Calculated properties

## Ag2 Al1 Ga1 Te4 (space group I-4, no. 82), (110) facet, terminated by Te over AgAl, from the bulk band edges
hybrid DFT (HSE06) results
CBM depth below vacuum: 3.90 eV

## Zr(SeO3)2 (space group P21/c), (001) surface, ending in Se (out of SeO) over O, O (out of SeO), O, Zr, O, SeO, O, O, SeO and O, from the bulk band edges
hybrid DFT (HSE06) results
CBM depth below vacuum: 2.14 eV

## HfTiO4 (space group P-1), (010) surface, ending in O over O and Ti, from the bulk band edges
DFT (r2SCAN) results
CBM depth below vacuum: 4.28 eV

## BaZnP2O7 (space group P-1), (010) surface, ending in O over O and O, from the bulk band edges
DFT (r2SCAN) results
CBM depth below vacuum: 2.22 eV

## KIrF6 (space group R-3m), (11-20) surface, 11.4 Å film
DFT (r2SCAN) results
CBM depth below vacuum: 7.26 eV

## Cd1 Se4 Zn3 (space group P-43m, no. 215), (110) facet, terminated by Se over 2 Zn, from the bulk band edges
DFT (r2SCAN) results
CBM depth below vacuum: 4.43 eV

## As1 Ir1 Te1 (space group P2_13, no. 198), (001) facet, 12.3 Å film
hybrid DFT (HSE06) results
CBM depth below vacuum: 4.37 eV

## Ba1 Bi1 Cl1 O2 (space group Cmcm, no. 63), (130) facet, terminated by BiO2Cl over Ba, from the bulk band edges
hybrid DFT (HSE06) results
CBM depth below vacuum: 1.24 eV

## Pb1 S1 Sn1 Te1 (space group P2_1/m, no. 11), (010) facet, 6.5 Å film
hybrid DFT (HSE06) results
CBM depth below vacuum: 3.81 eV

## NaP15 (space group P-1), (1-10) surface, ending in half a plane of Na over P, from the bulk band edges
hybrid DFT (HSE06) results
CBM depth below vacuum: 3.15 eV

## pyrite-type ZnSe2 (space group Pa-3, no. 205), (210) facet, terminated by half a plane of Zn over Se, from the bulk band edges
DFT (r2SCAN) results
CBM depth below vacuum: 4.20 eV

## Mg2 O3 Zn1 (space group P-3m1, no. 164), (10-11) facet, terminated by half a plane of Zn over O, from the bulk band edges
DFT (r2SCAN) results
CBM depth below vacuum: 1.40 eV